With hybrid DFT (HSE06), we obtain for the Sr-Si pair (Sr_Hf–Si_Hf) in ordered Hf0.5Zr0.5O2 (space group #7) (ordered mixed crystal) (remark: shallow levels aren't counted) a q_min (most negative stable charge) of -2 e.
With hybrid DFT (HSE06), we obtain for the vacancy-Ge pair (V_O–Ge_Al) in α-Al2O3 (space group #167) (remark: Ge_Al–v_O(-3) can rearrange into a lower defect; Ge_Al–v_O can rearrange into a lower defect; shallow levels aren't counted) a q_min (most negative stable charge) of -3 e.
With hybrid DFT (HSE06), we obtain for Sr substituting for Hf in polar orthorhombic HfO2 (space group #29) (remark: shallow levels aren't counted) a q_min (most negative stable charge) of -2 e.
Calculations on the vacancy-O pair (V_N–O_N) in beta-Si3N4 with hybrid DFT (HSE06) (remark: the host may rearrange around O_N–v_N(-4); O_N–v_N(-4) may not be converged; shallow levels aren't counted) yield a q_min (most negative stable charge) of -4 e.